Calculated properties

We ran DFT (r2SCAN) on B2 O6 Sr1 Te1 in R-3 and found that its stiffness matrix element C11 is 202 GPa, its stiffness matrix element C12 is 84.3 GPa, its stiffness matrix element C13 is 78.2 GPa, its stiffness matrix element C33 is 114 GPa, its stiffness matrix element C44 is 39.0 GPa and its stiffness matrix element C14 is 19.5 GPa.
We ran DFT (r2SCAN) on In2 Pt4 Y3 in C2/m and found that its stiffness matrix element C44 is 44.7 GPa, its stiffness matrix element C55 is 39.9 GPa, its stiffness matrix element C66 is 42.4 GPa, its stiffness matrix element C15 is 10.9 GPa, its stiffness matrix element C25 is 14.3 GPa and its stiffness matrix element C35 is 9.4 GPa.
When C5H11F3N2 in P-1 is calculated with r²SCAN+rVV10, the stiffness matrix element C24 is 1.2 GPa, the stiffness matrix element C25 is -1.8 GPa, the stiffness matrix element C26 is 3.4 GPa, the stiffness matrix element C34 is 1.5 GPa, the stiffness matrix element C35 is -1.3 GPa and the stiffness matrix element C36 is 0.4 GPa.
When Ca3 Ge3 Ni1 in C2/m is calculated with DFT (r2SCAN), the stiffness matrix element C11 is 98.1 GPa, the stiffness matrix element C12 is 32.8 GPa, the stiffness matrix element C13 is 30.5 GPa, the stiffness matrix element C22 is 126 GPa, the stiffness matrix element C23 is 37.7 GPa and the stiffness matrix element C33 is 120 GPa.
When Au1 F5 Mg1 in P-1 is calculated with DFT (r2SCAN), the stiffness matrix element C44 is 41.0 GPa, the stiffness matrix element C55 is 25.4 GPa, the stiffness matrix element C66 is 22.7 GPa, the stiffness matrix element C14 is 12.0 GPa, the stiffness matrix element C15 is -1.9 GPa and the stiffness matrix element C16 is -1.5 GPa.
When Au1 Cu2 Mg8 in C2/m is calculated with DFT (r2SCAN), the stiffness matrix element C44 is 40.0 GPa, the stiffness matrix element C55 is 16.7 GPa, the stiffness matrix element C66 is 29.7 GPa, the stiffness matrix element C15 is -9.3 GPa, the stiffness matrix element C25 is -1.9 GPa and the stiffness matrix element C35 is 4.6 GPa.
We ran DFT (r2SCAN) on Al1 Be1 Cl1 Na4 O12 Si4 in I-4 and found that its stiffness matrix element C16 is -2.2 GPa.
When SrTi(BO3)2 in R-3 is calculated with DFT (r2SCAN), the stiffness matrix element C11 is 288 GPa, the stiffness matrix element C12 is 82.9 GPa, the stiffness matrix element C13 is 79.4 GPa, the stiffness matrix element C33 is 119 GPa, the stiffness matrix element C44 is 36.6 GPa and the stiffness matrix element C14 is 17.9 GPa.
We ran r²SCAN+rVV10 on N1 S1 Ta1 in R-3m and found that its stiffness matrix element C11 is 234 GPa, its stiffness matrix element C12 is 84.4 GPa, its stiffness matrix element C13 is 20.9 GPa, its stiffness matrix element C33 is 55.7 GPa, its stiffness matrix element C44 is 10.8 GPa and its stiffness matrix element C14 is 2.8 GPa.
When In1 La2 O6 Y1 in P2_1/c is calculated with DFT (r2SCAN), the stiffness matrix element C11 is 243 GPa, the stiffness matrix element C12 is 123 GPa, the stiffness matrix element C13 is 107 GPa, the stiffness matrix element C22 is 252 GPa, the stiffness matrix element C23 is 109 GPa and the stiffness matrix element C33 is 202 GPa.
When Al1 Ge1 Pt4 Sc2 in Amm2 is calculated with DFT (r2SCAN), the stiffness matrix element C11 is 348 GPa, the stiffness matrix element C12 is 131 GPa, the stiffness matrix element C13 is 106 GPa, the stiffness matrix element C22 is 198 GPa, the stiffness matrix element C23 is 150 GPa and the stiffness matrix element C33 is 205 GPa.
When Ca2 Ga1 Pd2 in C2/c is calculated with DFT (r2SCAN), the stiffness matrix element C46 is 5.5 GPa.
We ran DFT (r2SCAN) on SmEr3S6 in P21/m and found that its stiffness matrix element C44 is 40.1 GPa, its stiffness matrix element C55 is 39.4 GPa, its stiffness matrix element C66 is 25.9 GPa, its stiffness matrix element C15 is 0.4 GPa, its stiffness matrix element C25 is -1.0 GPa and its stiffness matrix element C35 is -9.1 GPa.
When (H3O)Al(H5O2)F5·2H2O in Pc is calculated with r²SCAN+rVV10 and r²SCAN, the stiffness matrix element C44 is 13.3 GPa, the stiffness matrix element C55 is 10.6 GPa, the stiffness matrix element C66 is 16.7 GPa, the stiffness matrix element C15 is 9.8 GPa, the stiffness matrix element C25 is -3.2 GPa and the stiffness matrix element C35 is -13.2 GPa.
When Al1 Co1 Fe1 in P3m1 is calculated with DFT (r2SCAN), the stiffness matrix element C11 is 323 GPa, the stiffness matrix element C12 is 113 GPa, the stiffness matrix element C13 is 80.3 GPa, the stiffness matrix element C33 is 344 GPa, the stiffness matrix element C44 is 26.0 GPa and the stiffness matrix element C14 is -52.7 GPa.
When alpha-MnMoO4-type CrVO4 is calculated with r²SCAN+U, the stiffness matrix element C11 is 239 GPa, the stiffness matrix element C12 is 130 GPa, the stiffness matrix element C13 is 114 GPa, the stiffness matrix element C22 is 237 GPa, the stiffness matrix element C23 is 106 GPa and the stiffness matrix element C33 is 299 GPa.
When SrCa3Se4 in P4/mmm is calculated with r²SCAN+rVV10, the stiffness matrix element C11 is 95.7 GPa, the stiffness matrix element C12 is 41.2 GPa, the stiffness matrix element C13 is 17.9 GPa, the stiffness matrix element C33 is 120 GPa, the stiffness matrix element C44 is 27.4 GPa and the stiffness matrix element C66 is 50.7 GPa.
When CdTl2SnPo4 in I-42m is calculated with r²SCAN+rVV10, the stiffness matrix element C11 is 36.4 GPa, the stiffness matrix element C12 is 20.1 GPa, the stiffness matrix element C13 is 18.2 GPa, the stiffness matrix element C33 is 52.7 GPa, the stiffness matrix element C44 is 16.3 GPa and the stiffness matrix element C66 is 15.2 GPa.
When Ba5 La1 Pd4 in C2/m is calculated with DFT (r2SCAN), the stiffness matrix element C11 is 42.0 GPa, the stiffness matrix element C12 is 12.6 GPa, the stiffness matrix element C13 is 11.0 GPa, the stiffness matrix element C22 is 39.6 GPa, the stiffness matrix element C23 is 17.0 GPa and the stiffness matrix element C33 is 29.1 GPa.
We ran r²SCAN+U on Ca2 O6 W1 Y1 in P2_1/c and found that its stiffness matrix element C11 is 236 GPa, its stiffness matrix element C12 is 127 GPa, its stiffness matrix element C13 is 85.8 GPa, its stiffness matrix element C22 is 261 GPa, its stiffness matrix element C23 is 91.6 GPa and its stiffness matrix element C33 is 246 GPa.
When Hf13 S24 in P-1 is calculated with DFT (r2SCAN), the stiffness matrix element C45 is -5.8 GPa, the stiffness matrix element C46 is 3.7 GPa and the stiffness matrix element C56 is 0.8 GPa.
When Al3 Sb3 Sc10 in P-62m is calculated with DFT (r2SCAN), the stiffness matrix element C11 is 164 GPa, the stiffness matrix element C12 is 52.6 GPa, the stiffness matrix element C13 is 32.8 GPa, the stiffness matrix element C33 is 132 GPa and the stiffness matrix element C44 is 55.1 GPa.
When Al1 Ni2 Tb2 in Immm is calculated with DFT (r2SCAN), the stiffness matrix element C44 is 22.1 GPa, the stiffness matrix element C55 is 35.4 GPa and the stiffness matrix element C66 is 53.3 GPa.
When Ag2 S2 Se2 Sn1 Sr1 in C2 is calculated with r²SCAN+rVV10 and r²SCAN, the stiffness matrix element C11 is 59.2 GPa, the stiffness matrix element C12 is 39.0 GPa, the stiffness matrix element C13 is 25.6 GPa, the stiffness matrix element C22 is 97.3 GPa, the stiffness matrix element C23 is 33.6 GPa and the stiffness matrix element C33 is 51.5 GPa.
When CdC12N2H10Br2 in P-1 is calculated with r²SCAN+rVV10, the stiffness matrix element C45 is 6.6 GPa, the stiffness matrix element C46 is 5.4 GPa and the stiffness matrix element C56 is -0.4 GPa.
When Cr1 In2 Mg1 Rh4 in P4/mmm is calculated with DFT (r2SCAN), the stiffness matrix element C11 is 284 GPa, the stiffness matrix element C12 is 77.7 GPa, the stiffness matrix element C13 is 136 GPa, the stiffness matrix element C33 is 227 GPa, the stiffness matrix element C44 is 103 GPa and the stiffness matrix element C66 is 53.5 GPa.
We ran DFT (r2SCAN) on Mo1 Ti5 in P-1 and found that its stiffness matrix element C11 is 212 GPa, its stiffness matrix element C12 is 70.8 GPa, its stiffness matrix element C13 is 84.8 GPa, its stiffness matrix element C22 is 203 GPa, its stiffness matrix element C23 is 115 GPa and its stiffness matrix element C33 is 190 GPa.
When Sr2Ge2S5 in P21/c is calculated with DFT (r2SCAN), the stiffness matrix element C46 is -3.6 GPa.
When NaPrO2 in I41/amd is calculated with DFT (r2SCAN), the stiffness matrix element C11 is 187 GPa, the stiffness matrix element C12 is 101 GPa, the stiffness matrix element C13 is 66.1 GPa, the stiffness matrix element C33 is 79.9 GPa, the stiffness matrix element C44 is 46.2 GPa and the stiffness matrix element C66 is 61.2 GPa.
When Bi1 In1 S1 in Pnma is calculated with r²SCAN+rVV10, the stiffness matrix element C44 is 24.3 GPa, the stiffness matrix element C55 is 17.7 GPa and the stiffness matrix element C66 is 23.3 GPa.
We ran DFT (r2SCAN) on Pd5Bi4 in C2/m and found that its stiffness matrix element C46 is -7.7 GPa.
We ran DFT (r2SCAN) on Ca1 Zn9 Zr2 in R-3m and found that its stiffness matrix element C11 is 164 GPa, its stiffness matrix element C12 is 60.3 GPa, its stiffness matrix element C13 is 54.0 GPa, its stiffness matrix element C33 is 170 GPa, its stiffness matrix element C44 is 55.9 GPa and its stiffness matrix element C14 is -1.9 GPa.